Calculated properties

Pb<sub>2</sub>CuCl<sub>6</sub> in P2<sub>1</sub>/c, no. 14 by r2SCAN+U+rVV10 -> absolute value of the spin moment μ<sub>S</sub> at the Cu site (SOC included) 0.59 μ_B, total spin moment (SOC included) 1.00 μB per formula unit
MgNi<sub>2</sub>Fe<sub>3</sub>Sb(PO<sub>4</sub>)<sub>6</sub> in P1, no. 1 by r2SCAN+U -> absolute value of the spin moment μ<sub>S</sub> at the Ni site (SOC included) 1.74 μ_B, total spin moment (SOC included) 1.00 μB per formula unit
CsMnThS<sub>3</sub> in Cmcm, no. 63 by r2SCAN+rVV10 -> absolute value of the spin moment μ<sub>S</sub> at the Mn site (SOC included) 3.70 μ_B, total spin moment (SOC included) 4.00 μB per formula unit
Sc<sub>4</sub>NiRh<sub>2</sub>Pt in R-3m, no. 166 by r2SCAN meta-GGA -> absolute value of the spin moment μ<sub>S</sub> at the Ni site (SOC included) 0.46 μ_B
Pu<sub>2</sub>O<sub>2</sub>Se in P-3m1, no. 164 by r2SCAN meta-GGA -> absolute value of the spin moment μ<sub>S</sub> at the Pu site (SOC included) 4.18 μ_B, total spin moment (SOC included) 9.69 μB per formula unit
NiGaCm<sub>3</sub>S<sub>7</sub> in P6<sub>3</sub>, no. 173 by r2SCAN meta-GGA -> absolute value of the spin moment μ<sub>S</sub> at the Ni site (SOC included) 1.37 μ_B, Cm spin moment magnitude (with SOC) 6.54 μ_B
Pu<sub>2</sub>RuPt<sub>3</sub>Si<sub>4</sub> in P-4m2, no. 115 by r2SCAN meta-GGA -> absolute value of the spin moment μ<sub>S</sub> at the Pu site (SOC included) 4.65 μ_B
Yb<sub>2</sub>RhOsO<sub>6</sub> in C2/m, no. 12 by r2SCAN meta-GGA -> absolute value of the spin moment μ<sub>S</sub> at the Yb site (SOC included) 0.47 μ_B, absolute value of the spin moment μ<sub>S</sub> at the Os site (SOC included) 0.84 μ_B, total spin moment (SOC included) 2.69 μB per formula unit
Ac<sub>2</sub>MgCrO<sub>6</sub> in P2<sub>1</sub>/c, no. 14 by r2SCAN+U -> absolute value of the spin moment μ<sub>S</sub> at the Cr site (SOC included) 1.67 μ_B, total spin moment (SOC included) 2.00 μB per formula unit
Ta<sub>3</sub>MoMn<sub>2</sub> in P4/mmm, no. 123 by r2SCAN meta-GGA -> absolute value of the spin moment μ<sub>S</sub> at the Mn site (SOC included) 0.12 μ_B, total spin moment (SOC included) 0.20 μB per formula unit
La<sub>2</sub>CoIr<sub>3</sub>Ge<sub>4</sub> in P-4m2, no. 115 by r2SCAN meta-GGA -> absolute value of the spin moment μ<sub>S</sub> at the Co site (SOC included) 1.30 μ_B
CaEuU<sub>2</sub>O<sub>8</sub> in R-3m, no. 166 by r2SCAN meta-GGA -> absolute value of the spin moment μ<sub>S</sub> at the Eu site (SOC included) 6.23 μ_B, absolute value of the spin moment μ<sub>S</sub> at the U site (SOC included) 0.26 μ_B, total spin moment (SOC included) 6.91 μB per formula unit
NaThCoH<sub>6</sub> in F-43m, no. 216 by r2SCAN meta-GGA -> absolute value of the spin moment μ<sub>S</sub> at the Co site (SOC included) 1.34 μ_B
Cu<sub>2</sub>NpIrO<sub>8</sub> in Cmmm, no. 65 by r2SCAN meta-GGA -> absolute value of the spin moment μ<sub>S</sub> at the Cu site (SOC included) 0.72 μ_B, absolute value of the spin moment μ<sub>S</sub> at the Np site (SOC included) 0.20 μ_B, absolute value of the spin moment μ<sub>S</sub> at the Ir site (SOC included) 0.37 μ_B
AmClF in P4/nmm, no. 129 by r2SCAN meta-GGA -> absolute value of the spin moment μ<sub>S</sub> at the Am site (SOC included) 6.12 μ_B
MnPt<sub>5</sub>Ag<sub>2</sub> in I4/mmm, no. 139 by r2SCAN meta-GGA -> absolute value of the spin moment μ<sub>S</sub> at the Mn site (SOC included) 4.05 μ_B, total spin moment (SOC included) 5.06 μB per formula unit